First-principles data

DFT-r2SCAN gives YNi2Si (Pnma) an energy above hull of 1 meV/atom, a cohesive energy of 5.24 eV/atom, a states at Fermi level of 0.46 per eV per atom, an unenhanced Sommerfeld coefficient of 4.32 mJ/(mol K²) and a density of 6.47 g/cm³. DFT-r2SCAN predicts that Ti13Si3 (Pmm2) has an energy above hull of 77 meV/atom, a cohesive energy of 5.01 eV/atom, a states at Fermi level of 0.68 per eV per atom, an unenhanced Sommerfeld coefficient of 25.4 mJ/(mol K²) and a density of 4.59 g/cm³. DFT-r2SCAN predicts that SrCa2PdPt8 (R-3m) has an energy above hull of 42 meV/atom, a cohesive energy of 5.41 eV/atom, a states at Fermi level of 0.59 per eV per atom, an unenhanced Sommerfeld coefficient of 16.7 mJ/(mol K²), a density of 13.63 g/cm³ and a formation energy with spin-orbit coupling of -0.762 eV/atom. DFT-r2SCAN predicts that LaMg3In2 (Immm) has an energy above hull of 42 meV/atom, a cohesive energy of 2.65 eV/atom, a states at Fermi level of 0.22 per eV per atom, an unenhanced Sommerfeld coefficient of 3.12 mJ/(mol K²) and a density of 4.64 g/cm³. DFT-r2SCAN gives NbSiSb (P4/nmm) an energy above hull of 0.0 meV/atom, a cohesive energy of 5.01 eV/atom, a states at Fermi level of 0.16 per eV per atom, an unenhanced Sommerfeld coefficient of 1.11 mJ/(mol K²), a density of 7.35 g/cm³ and a formation energy with spin-orbit coupling of -0.462 eV/atom. DFT-r2SCAN predicts that EuCoGe3 (I4mm) has an energy above hull of 0.0 meV/atom, a cohesive energy of 4.16 eV/atom, a states at Fermi level of 0.52 per eV per atom, an unenhanced Sommerfeld coefficient of 6.10 mJ/(mol K²) and a density of 7.88 g/cm³. DFT-r2SCAN predicts that Sc2RhGa (P4/mmm) has an energy above hull of 24 meV/atom, a cohesive energy of 4.94 eV/atom, a states at Fermi level of 0.53 per eV per atom, an unenhanced Sommerfeld coefficient of 5.00 mJ/(mol K²) and a density of 6.17 g/cm³. DFT-r2SCAN predicts that TaV2W3Mo6 (Cmmm) has an energy above hull of 54 meV/atom, a cohesive energy of 6.32 eV/atom, a states at Fermi level of 0.41 per eV per atom, an unenhanced Sommerfeld coefficient of 11.5 mJ/(mol K²), a density of 12.6 g/cm³ and a formation energy with spin-orbit coupling of -0.066 eV/atom. DFT-r2SCAN predicts that CaZnAl (Pnma) has an energy above hull of 1 meV/atom, a cohesive energy of 2.72 eV/atom, a states at Fermi level of 0.45 per eV per atom, an unenhanced Sommerfeld coefficient of 3.21 mJ/(mol K²) and a density of 3.42 g/cm³. DFT-r2SCAN gives Zr3CSbN (P-3m1) an energy above hull of 115 meV/atom, a cohesive energy of 6.52 eV/atom, a states at Fermi level of 0.52 per eV per atom, an unenhanced Sommerfeld coefficient of 7.32 mJ/(mol K²), a density of 7.34 g/cm³ and a formation energy with spin-orbit coupling of -1.179 eV/atom. DFT-r2SCAN predicts that ScZrAg2 (P4mm) has an energy above hull of 77 meV/atom, a cohesive energy of 4.01 eV/atom, a states at Fermi level of 0.82 per eV per atom, an unenhanced Sommerfeld coefficient of 7.76 mJ/(mol K²) and a density of 7.31 g/cm³. DFT-r2SCAN gives VNi3Pt4 (I4/mmm) an energy above hull of 20 meV/atom, a cohesive energy of 5.47 eV/atom, a states at Fermi level of 1.18 per eV per atom, an unenhanced Sommerfeld coefficient of 22.16 mJ/(mol K²), a density of 15.72 g/cm³ and a formation energy with spin-orbit coupling of -0.295 eV/atom.